Simulation summary

Sr5Ga6O14 (P21/c) | r2SCAN meta-GGA | mean on-site interatomic force constant (IFC) for Sr 120 N/m | mean on-site interatomic force constant (IFC) for Ga 374 N/m | mean on-site interatomic force constant (IFC) for O 210 N/m
ScAu2Al (Fm-3m) | r2SCAN meta-GGA | mean on-site interatomic force constant (IFC) for Sc 127 N/m | mean on-site interatomic force constant (IFC) for Au 50 N/m | mean on-site interatomic force constant (IFC) for Al 65 N/m
ZrRuI6 (P31m) | r2SCAN+rVV10 | mean on-site interatomic force constant (IFC) for Zr 154 N/m | mean on-site interatomic force constant (IFC) for Ru 186 N/m | mean on-site interatomic force constant (IFC) for I 79 N/m
BaMn2O4 (P2_1/m) | r2SCAN+U | mean on-site interatomic force constant (IFC) for Ba 109 N/m | mean on-site interatomic force constant (IFC) for Mn 314 N/m | mean on-site interatomic force constant (IFC) for O 176 N/m
BaAg2Ge2 (I4/mmm) | r2SCAN meta-GGA | mean on-site interatomic force constant (IFC) for Ba 75 N/m | mean on-site interatomic force constant (IFC) for Ag 48 N/m | mean on-site interatomic force constant (IFC) for Ge 86 N/m
Pb2OClF (Cmme) | r2SCAN meta-GGA | mean on-site interatomic force constant (IFC) for Pb 114 N/m | mean on-site interatomic force constant (IFC) for O 128 N/m | mean on-site interatomic force constant (IFC) for Cl 27 N/m | mean on-site interatomic force constant (IFC) for F 50 N/m
SrCuP2O7 (P2_1/c) | r2SCAN meta-GGA | mean on-site interatomic force constant (IFC) for Sr 102 N/m | mean on-site interatomic force constant (IFC) for Cu 201 N/m | mean on-site interatomic force constant (IFC) for P 1003 N/m | mean on-site interatomic force constant (IFC) for O 356 N/m
orthorhombic Ca2Sn | r2SCAN meta-GGA | mean on-site interatomic force constant (IFC) for Ca 56 N/m | mean on-site interatomic force constant (IFC) for Sn 72 N/m
NbCl4 (C2/m) | r2SCAN+rVV10 | mean on-site interatomic force constant (IFC) for Nb 296 N/m | mean on-site interatomic force constant (IFC) for Cl 106 N/m
CdIn2SnAs4 (I-42m) | r2SCAN+rVV10 | mean on-site interatomic force constant (IFC) for Cd 90 N/m | mean on-site interatomic force constant (IFC) for In 128 N/m | mean on-site interatomic force constant (IFC) for Sn 165 N/m | mean on-site interatomic force constant (IFC) for As 148 N/m
Be2Si2As3P (C2) | r2SCAN meta-GGA | mean on-site interatomic force constant (IFC) for Be 136 N/m | mean on-site interatomic force constant (IFC) for Si 235 N/m | mean on-site interatomic force constant (IFC) for As 202 N/m | mean on-site interatomic force constant (IFC) for P 213 N/m
K4BaV2S8 (Ibam) | r2SCAN+rVV10 | mean on-site interatomic force constant (IFC) for K 26 N/m | mean on-site interatomic force constant (IFC) for Ba 77 N/m | mean on-site interatomic force constant (IFC) for V 414 N/m | mean on-site interatomic force constant (IFC) for S 124 N/m
gamma0-Li2MgSiO4 | r2SCAN meta-GGA | mean on-site interatomic force constant (IFC) for Li 78 N/m | mean on-site interatomic force constant (IFC) for Mg 229 N/m | mean on-site interatomic force constant (IFC) for Si 744 N/m | mean on-site interatomic force constant (IFC) for O 294 N/m
Be2SnGeAs4 (I-4) | r2SCAN meta-GGA | mean on-site interatomic force constant (IFC) for Be 121 N/m | mean on-site interatomic force constant (IFC) for Sn 189 N/m | mean on-site interatomic force constant (IFC) for Ge 188 N/m | mean on-site interatomic force constant (IFC) for As 173 N/m
Ba2Cu2SeSF2 (P4mm) | r2SCAN meta-GGA | mean on-site interatomic force constant (IFC) for Ba 102 N/m | mean on-site interatomic force constant (IFC) for Cu 29 N/m | mean on-site interatomic force constant (IFC) for Se 94 N/m | mean on-site interatomic force constant (IFC) for S 84 N/m | mean on-site interatomic force constant (IFC) for F 66 N/m
TeS (P212121) | r2SCAN+rVV10 | mean on-site interatomic force constant (IFC) for Te 113 N/m | mean on-site interatomic force constant (IFC) for S 107 N/m
BaPb5S6 (C2/m) | r2SCAN+rVV10 | mean on-site interatomic force constant (IFC) for Ba 84 N/m | mean on-site interatomic force constant (IFC) for Pb 50 N/m | mean on-site interatomic force constant (IFC) for S 58 N/m
PdF5 (C2/c) | r2SCAN+rVV10 | mean on-site interatomic force constant (IFC) for Pd 782 N/m | mean on-site interatomic force constant (IFC) for F 162 N/m
Y2V2O7 (P-1) | r2SCAN+U | mean on-site interatomic force constant (IFC) for Y 226 N/m | mean on-site interatomic force constant (IFC) for V 559 N/m | mean on-site interatomic force constant (IFC) for O 204 N/m
Zn4Be3Si3O12S (P-43n) | r2SCAN meta-GGA | mean on-site interatomic force constant (IFC) for Zn 165 N/m | mean on-site interatomic force constant (IFC) for Be 265 N/m | mean on-site interatomic force constant (IFC) for Si 759 N/m | mean on-site interatomic force constant (IFC) for O 340 N/m | mean on-site interatomic force constant (IFC) for S 153 N/m
CuSb3(PO4)6 (R3) | r2SCAN meta-GGA | mean on-site interatomic force constant (IFC) for Cu 301 N/m | mean on-site interatomic force constant (IFC) for Sb 636 N/m | mean on-site interatomic force constant (IFC) for P 984 N/m | mean on-site interatomic force constant (IFC) for O 367 N/m
K2Li3FeO4 (P21/c) | r2SCAN+U | mean on-site interatomic force constant (IFC) for K 50 N/m | mean on-site interatomic force constant (IFC) for Li 83 N/m | mean on-site interatomic force constant (IFC) for Fe 362 N/m | mean on-site interatomic force constant (IFC) for O 156 N/m
Sr3DyRhO6 (R-3c) | r2SCAN meta-GGA | mean on-site interatomic force constant (IFC) for Sr 119 N/m | mean on-site interatomic force constant (IFC) for Dy 300 N/m | mean on-site interatomic force constant (IFC) for Rh 488 N/m | mean on-site interatomic force constant (IFC) for O 157 N/m
SrGd2O4 (Fd-3m) | r2SCAN meta-GGA | mean on-site interatomic force constant (IFC) for Sr 127 N/m | mean on-site interatomic force constant (IFC) for Gd 225 N/m | mean on-site interatomic force constant (IFC) for O 134 N/m